Simulation summary

Crystal & Symmetry & Functional & Unit cell volume [Å³] & Number of atoms in the cell \\
\hline
ordered MoS$_{0.5}$Se$_{1.5}$ & Imm2 & rev-vdW-DF2 & 476.2 & 24 \\